DFT results

r²SCAN+rVV10 with HSE06 band edges run on film of KCl (100) (Fm-3m) on Te (10-10) (P3_121) finished: barrier height for holes going from KCl to Te = -2.87 eV, barrier height for electrons going from Te to KCl = 3.31 eV
r²SCAN+rVV10 with HSE06 band edges run on Pm-3m SrTiO3(110) on R-3m SrUO4(11-20) finished: barrier height for holes going from SrTiO3 to SrUO4 = 0.96 eV, barrier height for electrons going from SrUO4 to SrTiO3 = 0.94 eV
r²SCAN+rVV10 with HSE06 band edges run on film of BaSnO3 (110) (Pm-3m) on BP (110) (F-43m) finished: barrier height for holes going from BaSnO3 to BP = -2.53 eV, barrier height for electrons going from BP to BaSnO3 = -1.90 eV
r²SCAN+rVV10 with HSE06 band edges run on film of ZrGeO4 (001) (I4_1/a) on GeS (001) (Pnma) finished: barrier height for holes going from ZrGeO4 to GeS = -3.48 eV, barrier height for electrons going from GeS to ZrGeO4 = 0.65 eV
r²SCAN+rVV10 with HSE06 band edges run on film of MgF2 (100) (P4_2/mnm) on CaTiO3 (001) (Pnma) finished: barrier height for holes going from MgF2 to CaTiO3 = -2.59 eV, barrier height for electrons going from CaTiO3 to MgF2 = 3.12 eV
r²SCAN+rVV10 with HSE06 band edges run on film of LuTaO4 (11-1) (P2/c) on InTaO4 (11-1) (P2/c) finished: barrier height for holes going from LuTaO4 to InTaO4 = 0.14 eV, barrier height for electrons going from InTaO4 to LuTaO4 = 0.48 eV
r²SCAN+rVV10 with HSE06 band edges run on film of HfO2 (100) (P4_2/nmc) on SiC (110) (F-43m) finished: barrier height for holes going from HfO2 to SiC = -3.21 eV, barrier height for electrons going from SiC to HfO2 = 0.873 eV; vs measured: the interface of HfO2 with SiC (4H): conduction band offset 1.1 eV (HfO2's edge is the higher); the interface of SiC with HfO2 (amorphous): valence band offset 1.74 eV (in size, film, approximate)
r²SCAN+rVV10 with HSE06 band edges run on film of BN (110) (F-43m) on Cu2GeS3 (010) (Cc) finished: barrier height for holes going from BN to Cu2GeS3 = -2.23 eV, barrier height for electrons going from Cu2GeS3 to BN = 2.33 eV